Simulation summary

Q: What does DFT (PBEsol) give for ScGe2TaO8 [I-4]?
A: The conventional cell volume (24 atoms) is 239.1 Å³ and the volume per atom is 9.963 Å³.

Task: estimate the DFT (r2SCAN) result for K₄Pb₃O₈ [R3̄m].
Answer: unit cell volume (hexagonal axes, 45 atoms) 731.2 Å³ and volume per atom 16.25 Å³

Q: What does DFT (PBEsol) give for Hf3Ti2N5 [I4/mmm]?
A: The unit cell volume is 213.4 Å³ and the number of formula units Z is 2.

Task: estimate the DFT (LDA) result for MgHgZn₂O₄ [P3m1].
Answer: volume of the conventional unit cell (8 atoms) 99.63 Å³

Task: estimate the DFT (r2SCAN) result for V₂Ni₂Ga [Cmmm].
Answer: unit-cell volume 123.0 Å³ and number of formula units Z 2

Task: estimate the DFT (PBE) result for wurtzite GaP [P63mc].
Answer: conventional cell volume 83.33 Å³ and number of formula units Z 2

Task: estimate the SCAN+rVV10 result for TiNbAl [P6₃/mmc].
Answer: cell volume V (6 atoms) 99.32 Å³ and volume per atom 16.55 Å³

Task: estimate the DFT (r2SCAN) result for MnCo₂ [I4/mmm].
Answer: unit cell volume 70.56 Å³ and number of formula units Z 2

Task: estimate the SevenNet-l3i5 (machine-learned potential) result for Cr₂Tl [I4/mmm].
Answer: unit-cell volume (6 atoms) 81.12 Å³

Task: estimate the DFT (PBEsol) result for ScIn₃Ga₂As₆ [Cm].
Answer: unit cell volume (Z = 2) 630.4 Å³

Task: estimate the r2SCAN+rVV10 result for TaNiPt2 [Pmmn].
Answer: cell volume (Z = 2) 114.6 Å³

Q: What does SevenNet-l3i5 (machine-learned potential) give for HgSiO₃ [R32]?
A: The unit cell volume (hexagonal axes, 30 atoms) is 329.2 Å³.

Q: What does optB86b-vdW+U give for PbHg₃ZnTe₅ [R3m]?
A: The cell volume V (hexagonal axes, 30 atoms) is 1085 Å³ and the volume per atom is 36.17 Å³.

Q: What does MACE-MPA-0 (machine-learned potential) give for Na2Te [Pnma]?
A: The unit cell volume is 356.7 Å³, the number of atoms in the cell is 12 and the volume per atom is 29.73 Å³.

Task: estimate the rev-vdW-DF2 result for ScGe2SbSe5 [P3m1].
Answer: cell volume V (9 atoms) 217.1 Å³ and volume per atom 24.13 Å³

Q: What does DFT (r2SCAN) give for TlRh₅S₈ [C2/m]?
A: The unit cell volume (Z = 2) is 523.0 Å³.